Simulation summary

We ran DFT-PBEsol on SmCo2N2 [I4/mmm] and found that its density is 9.10 g/cm³ and its states at Fermi level is 0.73 per eV per atom.
We ran DFT-r2SCAN on PTaV [No. 62] and found that its density is 10.55 g/cm³, its energy above competing phases is -54 meV/atom, its cohesive energy is 6.25 eV/atom and its states at Fermi level is 0.57 per eV per atom.
We ran DFT-r2SCAN on Cl5CsLa2 [No. 140] and found that its density is 4.00 g/cm³, its energy above competing phases is 53 meV/atom and its cohesive energy is 4.28 eV/atom.
When LiIn3Bi [Cm] is calculated with r²SCAN+rVV10, the density is 7.24 g/cm³, the energy above competing phases is 58 meV/atom, the cohesive energy is 2.54 eV/atom and the states at Fermi level is 0.32 per eV per atom.
When Ba2BiSbAs [Imm2] is calculated with DFT-r2SCAN, the density is 6.51 g/cm³, the energy above competing phases is 39 meV/atom, the cohesive energy is 3.36 eV/atom and the states at Fermi level is 0.41 per eV per atom.
We ran r²SCAN+rVV10 on HNNa2O4 [No. 1] and found that its density is 2.08 g/cm³ and its cohesive energy is 3.76 eV/atom.
We ran DFT-r2SCAN on Br3S4Si2Ti [No. 74] and found that its density is 2.67 g/cm³, its energy above competing phases is 28 meV/atom, its cohesive energy is 4.00 eV/atom and its states at Fermi level is 0.11 per eV per atom.
We ran r²SCAN+rVV10 on MgP2Sr2 [No. 36] and found that its density is 3.26 g/cm³, its energy above competing phases is -26 meV/atom and its cohesive energy is 3.80 eV/atom.
When alpha-GaPO4 [P3121] is calculated with DFT-PBE, the density is 3.35 g/cm³, the energy above competing phases is 12 meV/atom and the cohesive energy is 5.19 eV/atom. In the lab, it shows a density of 3.57 g/cm³.
We ran DFT-r2SCAN on Al7CoCu2 [No. 128] and found that its density is 4.36 g/cm³, its energy above competing phases is 10 meV/atom, its cohesive energy is 4.03 eV/atom and its states at Fermi level is 0.25 per eV per atom.
When Hg2InMg3 [No. 51] is calculated with DFT-PBEsol, the density is 7.76 g/cm³ and the states at Fermi level is 0.31 per eV per atom.
When LiFeO2 (lithium iron dioxide) [No. 59] is calculated with DFT-r2SCAN, the density is 4.40 g/cm³ and the cohesive energy is 4.87 eV/atom. As measured, LiFeO2 (cubic, Fm-3m) has a density of 4.368 g/cm³ (single crystal).